formula, space group, functional, result
Rb2YNpTe4, P2/m, r2SCAN+rVV10, mean Bader atomic volume of rubidium 29.8 Å³; mean Bader atomic volume of yttrium 16.9 Å³; mean Bader atomic volume of neptunium 24.0 Å³; mean Bader atomic volume of tellurium 50.5 Å³
HfTiRh2, Cmcm, r2SCAN, mean Bader atomic volume of hafnium 13.1 Å³; mean Bader atomic volume of titanium 10.0 Å³; mean Bader atomic volume of rhodium 20.6 Å³